## Zn₂TiZr₃ [Cmmm, #65]
r2SCAN results
electrons per atom (filled shells, Zr 4d): 3.4
band centre from the Fermi level (filled shells, Zr 4d): -1.40 eV
electrons per atom (filled shells, Ti 3d): 2.9
band centre from the Fermi level (filled shells, Ti 3d): -1.04 eV
electrons per atom (filled shells, Zn 3d): 9.9
band centre from the Fermi level (filled shells, Zn 3d): -7.05 eV

## SnGaRh₄Mg₂ [P4/mmm, #123]
PBEsol with spin–orbit coupling results
plasma energy (a): 4.4 eV
plasma energy (c): 4.3 eV

## V₅O₁₂ [P1, #1]
HSE06 results
lattice constant a: 4.898 Å
lattice constant b: 5.281 Å
lattice constant c: 7.354 Å

## Sc₂O₂S [P6₃/mmc, #194], Zr_Sc center, growth conditions giving the lowest defect formation energy
r2SCAN with HSE06 band edges results
remark: further charges may be stable
formation energy with Fermi level in mid gap: -0.59 eV

## In₂Pd₃Sb [Cmcm, #63]
r2SCAN results
nearest neighbours (Pd–Sb): 2.67 Å
nearest neighbours (Pd–In): 2.75 Å

## Mg2SnGeSb4 [I-4], (121) surface
r2SCAN results
surface energy: 0.56 J/m²

## IrS₄ [P2₁/c, #14]
r2SCAN+rVV10 results
mean Bader charge (Ir): 0.60 e
mean Bader charge (S): -0.15 e

## film of monoclinic TaSe₃(101̄) on rhombohedral Ge₄As₂Te₇(0001)
r2SCAN+rVV10 results
remark: this method failed a lab check: work of separation
work of separation: 0.276 J/m²

## Cs2PdI6 [Fm-3m]
r2SCAN+rVV10 results
permittivity at 633 nm (ε1): 0.37
permittivity at 633 nm (ε2): 1.8

## Fe₅P₄O₁₆ [P1̄, #2], double counting: fixed, bands: pbesol, kelvin: 600
PBEsol+DMFT at 600 K with a fixed double counting results
magnetic ions' share of the states at the poorer edge of the gap by DMFT, taken as 0 if there is no gap or a wide band sets it: 7 %

## GaZn₇La₂ [P4̄m2, #115]
r2SCAN results
states at the Fermi level per eV per atom of its element (La 5d): 1.37
states at the Fermi level per eV per atom of its element (La 4f): 0.10
states at the Fermi level per eV per atom of its element (Zn 3d): 0.012
states at the Fermi level per eV per atom of its element (Ga 4s): 0.025
states at the Fermi level per eV per atom of its element (Ga 4p): 0.39

## Cs3K3MnCl8 [R-3m]
r2SCAN+U+rVV10 results
other spins edge below the valence band top: 0.91 eV
other spins edge above the conduction band bottom: 0.20 eV